DFT results

rhombohedral In2SSe2 (space group R-3m)
functional: optB86b-vdW
unit cell volume (hexagonal axes): 368.0 Å³
number of atoms in the cell: 15

rhombohedral MoO3 (space group R-3c)
functional: r2SCAN
unit cell volume (hexagonal axes, 24 atoms): 305.4 Å³
volume per atom: 12.72 Å³

cubic ordered Ba0.5Sr0.5Bi3 (space group Fm-3m)
functional: r2SCAN+rVV10
unit cell volume: 1039 Å³
number of atoms in the cell: 32
volume per atom: 32.46 Å³

TlMn3I8 (space group R-3m)
functional: r2SCAN+U+rVV10
unit cell volume (hexagonal axes): 1296 Å³
number of atoms in the cell: 36
volume per atom: 36.01 Å³

orthorhombic NbHf2N3 (space group Immm)
functional: vdW-DF-cx
unit cell volume: 135.3 Å³
number of formula units Z: 2
volume per atom: 11.27 Å³

monoclinic Ga6InAg2 (space group C2/m)
functional: r2SCAN
unit cell volume: 347.0 Å³
number of atoms in the cell: 18

monoclinic BeSiO3 (space group Cc)
functional: r2SCAN
unit cell volume (20 atoms): 236.6 Å³

tetragonal SnAgPd (space group P4/nmm)
functional: MACE-MPA-0 (machine-learned potential)
unit cell volume: 116.9 Å³
number of atoms in the cell: 6

ScCl3 (space group Pm-3m)
functional: r2SCAN
unit cell volume (Z = 1): 122.3 Å³

cubic SnAgNi2 (space group Fm-3m)
functional: PET-OMAD-S (machine-learned potential)
unit cell volume: 224.7 Å³
number of formula units Z: 4

CaMgTi4O8 (space group Amm2)
functional: GFN1-xTB (tight binding)
unit cell volume (28 atoms): 228.9 Å³

monoclinic Bi3Cs3Te2SSe3 (space group Cm)
functional: PBEsol
unit cell volume: 831.9 Å³
number of formula units Z: 2

rhombohedral Ga2In3P4As (space group R3m)
functional: SevenNet-0 (machine-learned potential)
unit cell volume (hexagonal axes): 741.8 Å³
number of formula units Z: 3

triclinic InCo2AgTe6 (space group P1)
functional: r2SCAN+rVV10
unit cell volume (40 atoms): 1066 Å³

trigonal CdPbS2 (space group P3m1)
functional: PET-OMAD-S (machine-learned potential)
unit cell volume: 116.7 Å³
number of formula units Z: 1
volume per atom: 29.17 Å³

orthorhombic Sn3Pt5La (space group Cmcm)
functional: r2SCAN
unit cell volume: 758.2 Å³
number of formula units Z: 4